With r2SCAN + spin-orbit coupling, we obtain for AgBiSCl2 (Cmcm) (remark: The undoped crystal's own electrons and holes change the coefficient by 10 μV/K or more up to 10¹⁹ per cm³ at 900 K, and the second set's often at heavier doping and lower temperature too. Those values hang on the gap, and on giving electrons and holes the same relaxation time. r2SCAN usually makes a gap too narrow. HSE06 gives these bands a gap of 1.55 eV) an intrinsic thermopower at 600 K of -261 uV/K and an intrinsic thermopower at 900 K of -166 uV/K.
With r2SCAN, we obtain for NbWAl (Imma) (remark: without LO-TO splitting) an ω_max(Γ) of 524 cm⁻¹.